Computed values

[hybrid DFT (HSE06)] orthorhombic SrTa₂N₄ (Pnma): cell volume = 348.6 Å³, number of formula units Z = 4
[DFT (r2SCAN)] FeGa2S4 (P-42m) (remark: not the ground state): cell volume (7 atoms) = 146.4 Å³
[DFT (r2SCAN)] tetragonal TaNbPd₁₂Zn₂ (I4/mmm): cell volume = 476.8 Å³, number of formula units Z = 2
[DFT (PBEsol)] Co5Cu2 (Immm): cell volume = 149.1 Å³, number of formula units Z = 2